formula, space group, system, functional, remark, result, experiment
HfCrS2Te2, P2/m, -, LDA, -, largest spin moment on one atom 2.395 μB, -
rhombohedral FeCaSb2O6, "R3, No. 146", -, r²SCAN, -, largest spin moment on one atom 3.710 μB, -
tetragonal EuLi2GeS4(100) slab, "I-42m, No. 121", slab thickness = 13.0 Å, r²SCAN, -, largest spin moment on one atom 6.909 μB, -
Sr2MnSnO6, I4/m, -2.4% biaxial strain in the (001) plane, HSE06, -, "largest spin moment on one atom 2.692 μB; energy relative to the unstrained cell 14.75 meV/atom; mean in-plane stress, positive in tension -8.444 GPa", -
V2OF4, C2/c, -, HISS, -, largest spin moment on one atom 1.589 μB, -
tetragonal Cu2DySi2, "I4/mmm, No. 139", -, r²SCAN, -, largest spin moment on one atom 4.725 μB, ordered moment 8.3 μB (for Dy)
trigonal MnBaO2, "P3_121, No. 152", -, PBEsol, -, largest spin moment on one atom 4.056 μB, -
triclinic HgMnC4N4Se4, "P1, No. 1", "P atom occupying a Se lattice site, on 1 of 8 sublattice sites", r2SCAN+rVV10, -, largest spin moment on one atom 4.114 μB, -
trigonal ZnMnBa2O2SeS, "P3m1, No. 156", lattice parameters set to Sr2MnZnO2SeS values, SOGGA, -, largest spin moment on one atom 4.196 μB, -
rhombohedral ordered Mg0.5Cd0.5S0.75Se0.25, "R3m, No. 160", "neutral vacancy on the Mg sublattice (next to 3 S and 1 Se), supercell size: 32 atoms", DD-RSH-CAM, -, largest spin moment on one atom 0.445 μB, -
trigonal Gd2S2Te, "P-3m1, No. 164", -, PBEsol+U+SOC, -, "largest spin moment on one atom 6.833 μB; largest orbital moment on one atom, in size 0.007 μB", -
Ni4SnSiO8, F-43m, spins parallel, r²SCAN, -, largest spin moment on one atom 1.657 μB, -
monoclinic Ta2FeInO8, "Cm, No. 8", -, HSE06, -, largest spin moment on one atom 4.247 μB, -
La3MoO6, R-3, -, r2SCAN+D3(BJ), not the ground state, largest spin moment on one atom 2.005 μB, -
trigonal CrNaRb2I6, "P-3m1, No. 164", -, r2SCAN0, -, largest spin moment on one atom 3.339 μB, -
NpO2F2, -, "sheet, two layers, parallel, O over F", PBEsol+U+SOC, -, "largest spin moment on one atom 1.101 μB; largest orbital moment on one atom, in size 1.929 μB", -